ZnTi6Te (Pm-3, no. 200) by r2SCAN => volume of the conventional unit cell 134.9 Å³, number of formula units Z 1
Al5Ni4Ru (P4/mmm, no. 123) by r2SCAN => volume of the unit cell (Z = 1) 121.0 Å³, volume per atom 12.10 Å³